Calculated properties

r2SCAN meta-GGA predicts that Ni₂₀P₆Zn₃ (#225) has a C_abs/V of a small sphere in water (400–700 nm) of 19 μm²/μm³ and a C_abs/V of a small sphere in water (700–1350 nm) of 4.7 μm²/μm³.
r2SCAN meta-GGA predicts that Nb₇Pt (#166) has a C_abs/V of a small sphere in water (400–700 nm) of 12 μm²/μm³ and a C_abs/V of a small sphere in water (700–1350 nm) of 3.0 μm²/μm³.
r2SCAN meta-GGA gives Ga₂LaNiPt (#129) a C_abs/V of a small sphere in water (400–700 nm) of 22 μm²/μm³ and a C_abs/V of a small sphere in water (700–1350 nm) of 5.7 μm²/μm³.
r2SCAN meta-GGA gives AgInY₄ (#123) a C_abs/V of a small sphere in water (400–700 nm) of 20 μm²/μm³ and a C_abs/V of a small sphere in water (700–1350 nm) of 6.8 μm²/μm³.
r2SCAN meta-GGA gives Fe2NiSi (I4/mmm) a C_abs/V of a small sphere in water (400–700 nm) of 17 μm²/μm³ and a C_abs/V of a small sphere in water (700–1350 nm) of 4.7 μm²/μm³.
r2SCAN meta-GGA predicts that MgNbNi₄ (#216) has a C_abs/V of a small sphere in water (400–700 nm) of 12 μm²/μm³ and a C_abs/V of a small sphere in water (700–1350 nm) of 4.1 μm²/μm³.
r2SCAN meta-GGA predicts that Ca₂GaZn₂ (#71) has a C_abs/V of a small sphere in water (400–700 nm) of 20 μm²/μm³ and a C_abs/V of a small sphere in water (700–1350 nm) of 4.9 μm²/μm³.
r2SCAN meta-GGA gives Cu2AuSnSe4 (I-42m) a C_abs/V of a small sphere in water (400–700 nm) of 13 μm²/μm³ and a C_abs/V of a small sphere in water (700–1350 nm) of 12 μm²/μm³.
r2SCAN meta-GGA predicts that AlIrSi (#31) has a C_abs/V of a small sphere in water (400–700 nm) of 11 μm²/μm³ and a C_abs/V of a small sphere in water (700–1350 nm) of 6.5 μm²/μm³.
r2SCAN meta-GGA predicts that Hf₆NiP₂ (#189) has a C_abs/V of a small sphere in water (400–700 nm) of 14 μm²/μm³ and a C_abs/V of a small sphere in water (700–1350 nm) of 4.3 μm²/μm³.
r2SCAN meta-GGA gives Al₄Pr₃Si₆ (#164) a C_abs/V of a small sphere in water (400–700 nm) of 12 μm²/μm³ and a C_abs/V of a small sphere in water (700–1350 nm) of 6.5 μm²/μm³.
r2SCAN meta-GGA gives TaNb2Mo (I4/mmm) a C_abs/V of a small sphere in water (400–700 nm) of 12 μm²/μm³ and a C_abs/V of a small sphere in water (700–1350 nm) of 4.5 μm²/μm³.
r2SCAN meta-GGA predicts that Bi₂Mg₆Ni (#189) has a C_abs/V of a small sphere in water (400–700 nm) of 10 μm²/μm³ and a C_abs/V of a small sphere in water (700–1350 nm) of 2.9 μm²/μm³.
r2SCAN meta-GGA predicts that C₂NiSc (#129) has a C_abs/V of a small sphere in water (400–700 nm) of 14 μm²/μm³ and a C_abs/V of a small sphere in water (700–1350 nm) of 7.2 μm²/μm³.
r2SCAN meta-GGA predicts that GeHf₂Mn₃ (#166) has a C_abs/V of a small sphere in water (400–700 nm) of 15 μm²/μm³ and a C_abs/V of a small sphere in water (700–1350 nm) of 4.6 μm²/μm³.
r2SCAN meta-GGA gives Ba₂InIr₂ (#15) a C_abs/V of a small sphere in water (400–700 nm) of 14 μm²/μm³ and a C_abs/V of a small sphere in water (700–1350 nm) of 4.9 μm²/μm³.
r2SCAN meta-GGA gives dizirconium silicide (#140) a C_abs/V of a small sphere in water (400–700 nm) of 14 μm²/μm³ and a C_abs/V of a small sphere in water (700–1350 nm) of 4.8 μm²/μm³.
r2SCAN meta-GGA predicts that Ca₂Ge₄PdZn₃ (#115) has a C_abs/V of a small sphere in water (400–700 nm) of 17 μm²/μm³ and a C_abs/V of a small sphere in water (700–1350 nm) of 5.4 μm²/μm³.
r2SCAN meta-GGA predicts that BNi₃Y (#74) has a C_abs/V of a small sphere in water (400–700 nm) of 20 μm²/μm³ and a C_abs/V of a small sphere in water (700–1350 nm) of 4.2 μm²/μm³.
r²SCAN+rVV10 predicts that La4IrTeS2 (P2/m) has a C_abs/V of a small sphere in water (400–700 nm) of 10 μm²/μm³ and a C_abs/V of a small sphere in water (700–1350 nm) of 13 μm²/μm³.
r2SCAN meta-GGA gives Ba₃Pt₂Sn₄ (#12) a C_abs/V of a small sphere in water (400–700 nm) of 19 μm²/μm³ and a C_abs/V of a small sphere in water (700–1350 nm) of 6.4 μm²/μm³.
r2SCAN meta-GGA predicts that Au₂CaSr₂ (#127) has a C_abs/V of a small sphere in water (400–700 nm) of 53 μm²/μm³ and a C_abs/V of a small sphere in water (700–1350 nm) of 5.4 μm²/μm³.
r2SCAN meta-GGA predicts that B₂Mo₂Ta (#127) has a C_abs/V of a small sphere in water (400–700 nm) of 12 μm²/μm³ and a C_abs/V of a small sphere in water (700–1350 nm) of 4.7 μm²/μm³.
r2SCAN meta-GGA gives Cu₂OTi₄ (#227) a C_abs/V of a small sphere in water (400–700 nm) of 13 μm²/μm³ and a C_abs/V of a small sphere in water (700–1350 nm) of 4.6 μm²/μm³.
r2SCAN meta-GGA predicts that Ba3Cu2Ag4 (C2/m) has a C_abs/V of a small sphere in water (400–700 nm) of 30 μm²/μm³ and a C_abs/V of a small sphere in water (700–1350 nm) of 7.7 μm²/μm³.
r2SCAN meta-GGA gives AuInOY₄ (#63) a C_abs/V of a small sphere in water (400–700 nm) of 22 μm²/μm³ and a C_abs/V of a small sphere in water (700–1350 nm) of 4.7 μm²/μm³.
r2SCAN meta-GGA predicts that MgPd₆W (#123) has a C_abs/V of a small sphere in water (400–700 nm) of 9.0 μm²/μm³ and a C_abs/V of a small sphere in water (700–1350 nm) of 2.7 μm²/μm³.
r2SCAN meta-GGA predicts that RhSbSc (#62) has a C_abs/V of a small sphere in water (400–700 nm) of 14 μm²/μm³ and a C_abs/V of a small sphere in water (700–1350 nm) of 6.9 μm²/μm³.
r2SCAN meta-GGA gives MgZn₂Zr₂ (#65) a C_abs/V of a small sphere in water (400–700 nm) of 18 μm²/μm³ and a C_abs/V of a small sphere in water (700–1350 nm) of 4.3 μm²/μm³.
r2SCAN meta-GGA gives IrNi₅ (#65) a C_abs/V of a small sphere in water (400–700 nm) of 11 μm²/μm³ and a C_abs/V of a small sphere in water (700–1350 nm) of 3.0 μm²/μm³.
r2SCAN meta-GGA predicts that Bi₂Ga₄In₅ (#12) has a C_abs/V of a small sphere in water (400–700 nm) of 8.3 μm²/μm³ and a C_abs/V of a small sphere in water (700–1350 nm) of 2.4 μm²/μm³.
r2SCAN meta-GGA predicts that Cu2Au6Al (P42/mnm) has a C_abs/V of a small sphere in water (400–700 nm) of 27 μm²/μm³ and a C_abs/V of a small sphere in water (700–1350 nm) of 1.7 μm²/μm³.